DFT results

According to r2SCAN+U, Al3VO6 (R3) has a magnetic moment of 0.00 μB per formula unit. According to r²SCAN, intermetallic Ti2Nb3Cd5 (No. 38) has a magnetic moment of 0.00 μB per formula unit. At the r²SCAN level, Co3PdNi4 (Cm) (remark: another spin order may be lower) shows a magnetic moment of 8.88 μB per formula unit. According to r2SCAN+U, Cu3 O4 Si1 (No. 121) has a magnetic moment of 0.00 μB per formula unit. At the r²SCAN level, Ge22 H6 Hg1 P6 (No. 148) shows a magnetic moment of 0.00 μB per formula unit. According to r2SCAN+rVV10, the yttrium oxide Y3O4 (No. 14) has a magnetic moment of 0.00 μB per formula unit. According to r2SCAN+U, the rubidium magnesium iron fluoride RbMgFeF6 (No. 46) has a magnetic moment of 0.00 μB per formula unit. At the LDA level, intermetallic Mn2Au3Ni3 (No. 115) (remark: another spin order may be lower) shows a magnetic moment of 9.09 μB per formula unit. At the r²SCAN level, the lithium magnesium hafnium nitride LiMgHf3N4 (No. 160) shows a magnetic moment of 0.00 μB per formula unit. At the r²SCAN level, intermetallic VRu4Ga3 (No. 139) shows a magnetic moment of 0.00 μB per formula unit. According to GGA-PBEsol, Al1 Ga3 K4 O16 Si4 (No. 82) has a magnetic moment of 0.00 μB per formula unit. According to GGA-PBE, the potassium sodium aluminum arsenide K2NaAlAs2 (No. 72) has a magnetic moment of 0.00 μB per formula unit. At the r²SCAN level, C1 Cr6 N1 (No. 2) shows a magnetic moment of 0.00 μB per formula unit. At the r²SCAN level, Rh5Zn2Ga37 (P422) shows a magnetic moment of 0.00 μB per formula unit. According to r²SCAN, copper selenophosphate (Cu3PSe4) (No. 121) has a magnetic moment of 0.00 μB per formula unit. According to GGA-PBE, the lithium indium iodide Li4In3I13 (No. 215) has a magnetic moment of 0.00 μB per formula unit. According to vdW-DF-C09, the cesium iridium oxide Cs4IrO4 (No. 12) (remark: other calculations of this phase find no net moment) has a magnetic moment of 2.99 μB per formula unit. At the rev-vdW-DF2 level, Ga1 In1 S1 Se1 (No. 164) shows a magnetic moment of 0.00 μB per formula unit. At the r²SCAN level, Eu2Pd5Au (P4/mmm) (remark: the magnetic order is undecided) shows a magnetic moment of 0.00 μB per formula unit. At the r2SCAN+U level, trirutile iron tellurate shows a magnetic moment of 0.00 μB per formula unit. At the r2SCAN+rVV10 level, thallium niobate (TlNbO3) (No. 227) shows a magnetic moment of 0.00 μB per formula unit. According to r²SCAN, Na2Si2O5 (I4cm) has a magnetic moment of 0.00 μB per formula unit. At the r2SCAN+rVV10 level, the gold indium antimonide Au3InSb2 (No. 63) shows a magnetic moment of 0.00 μB per formula unit. At the r²SCAN level, MgCoAlB6 (Pmma) shows a magnetic moment of 0.00 μB per formula unit.